First-principles data

Crystal & Space group & Method & Remark & Formation energy [eV per atom] & experimental value \\
\hline
CsAgF4 & I4/mcm & r2SCAN+rVV10 & - & -1.93 & - \\
YPt2Sn & Fm-3m, No. 225 & LAK & - & -0.90 & - \\
KNa2BP2 & I4/mmm, No. 139 & r2SCAN meta-GGA & - & -0.48 & - \\
HgGa2SeS3 & P1, No. 1 & HSE06+D3 & - & -0.67 & - \\
ordered CsI0.5Cl0.5 & R-3m, No. 166 & r2SCAN+rVV10 & - & -2.04 & - \\
MgH2P2O5 & Pm, No. 6 & DFT (PBE) & - & -1.83 & - \\
Cd2SbI & Pna21, No. 33 & r2SCAN+rVV10 & - & -0.27 & - \\
TlC2O2 & C2/m, No. 12 & r2SCAN meta-GGA & - & -0.64 & - \\
γ-cuprous bromide & - & r2SCAN+D4 & - & -0.30 & formation enthalpy -25.1 kcal/mol (sphalerite, 298 K) \\
ordered Hf0.25Zr0.75Al3 & Amm2, No. 38 & DFT (PBE) & doubtful: it relaxed to a cell whose proportions differ from the given one's by over 8% & -0.47 & - \\
FeNiP4 & P21, No. 4 & r2SCAN+rVV10 & - & -0.43 & - \\
MgGa2Te4 & R-3m, No. 166 & r2SCAN+rVV10 & - & -0.55 & - \\
VNbC & P3m1, No. 156 & r2SCAN meta-GGA & - & -0.55 & - \\
Sb2SiS3F4 & R3, No. 146 & r2SCAN+rVV10 & - & -1.77 & - \\
Nb3N4 & Pm-3m & r2SCAN meta-GGA & - & -1.08 & - \\
LaRu2P2 & I4/mmm, No. 139 & optB86b-vdW & - & -1.04 & - \\
Cu3Re4O12 & Im-3, No. 204 & r2SCAN meta-GGA & - & -1.35 & - \\
lutetium oxysulfide & P-3m1, No. 164 & r2SCAN meta-GGA & - & -3.46 & - \\
CsHBrCl & Pmmn & r2SCAN+rVV10 & - & -1.34 & - \\
Th2Co2Al & C2/c, No. 15 & r2SCAN meta-GGA & - & -0.27 & - \\
AgHg3Te3I & Amm2, No. 38 & r2SCAN meta-GGA & - & -0.22 & - \\
K2MgCrF6 & P4/mmm, No. 123 & r2SCAN+U & - & -3.22 & - \\
NiMn2Cr2Se6 & C2/m & r2SCAN meta-GGA & - & -0.76 & - \\
Na3VO3S & R3c, No. 161 & r2SCAN meta-GGA & - & -2.10 & - \\